First-principles data

Q: What does SevenNet-l3i5+D3(BJ) (machine-learned potential) give for CdLaScO₄ (I4mm)?
A: The volume of the unit cell is 205.6 Å³, the number of formula units Z is 2 and the volume per atom is 14.68 Å³.

Q: What does OFR2 give for HfTaZn₂ (P4/mmm)?
A: The volume of the unit cell (Z = 1) is 65.41 Å³.

Q: What does PBEsol+D3 give for InGaSe2 (C2/c) (remark: doubtful: it relaxed to a cell whose proportions differ from the given one's by over 8%)?
A: The volume of the unit cell is 380.5 Å³, the number of formula units Z is 4 and the volume per atom is 23.78 Å³.

Task: estimate the r2SCAN+rVV10 result for Mg₂Zn₅S₇ (R3m).
Answer: volume of the unit cell (hexagonal axes) 849.0 Å³ and number of formula units Z 3

Q: What does r²SCAN give for ordered ZnS₀.₇₅Se₀.₂₅ (Pm)?
A: The volume of the unit cell is 162.6 Å³, the number of atoms in the cell is 8 and the volume per atom is 20.32 Å³.

Q: What does rev-vdW-DF2 give for TiPdZnAl (F4̄3m)?
A: The volume of the unit cell (Z = 4) is 241.3 Å³.

Q: What does r2SCAN+rVV10 give for Li₄CuO₂F₃ (C2/m)?
A: The volume of the unit cell is 167.6 Å³, the number of atoms in the cell is 20 and the volume per atom is 8.380 Å³.

Q: What does MACE-MPA-0+D3(BJ) (machine-learned potential) give for monoclinic indium(II) selenide?
A: The volume of the unit cell is 211.0 Å³ and the number of atoms in the cell is 8.

Q: What does r2SCAN+U give for Bi₂NiCrO₆ (R3)?
A: The volume of the unit cell (hexagonal axes) is 358.8 Å³ and the number of formula units Z is 3.

Task: estimate the r2SCAN+U result for RbLuCoO₃ (Cmcm).
Answer: volume of the unit cell 396.2 Å³ and number of atoms in the cell 24

Q: What does r²SCAN give for Tl₂MnScO₆ (P1)?
A: The volume of the unit cell (Z = 1) is 123.2 Å³.

Q: What does r²SCAN give for NaTmTl₂ (P4/mmm)?
A: The volume of the unit cell is 102.4 Å³ and the number of formula units Z is 1.

Q: What does r2SCAN+U give for Ba5Mo2Tc2O15 (P63mc)?
A: The volume of the unit cell is 667.2 Å³ and the number of formula units Z is 2.

Q: What does r²SCAN give for CdInPS (P3m1)?
A: The volume of the unit cell (4 atoms) is 102.4 Å³.

Q: What does PET-OMat-S (machine-learned potential) give for Hf2ZrTiO8 (I-42m)?
A: The volume of the unit cell is 267.7 Å³, the number of formula units Z is 2 and the volume per atom is 11.15 Å³.

Q: What does PBEsol give for Cd₂Pb₃SnS₆ (P3m1)?
A: The volume of the unit cell (12 atoms) is 279.0 Å³ and the volume per atom is 23.25 Å³.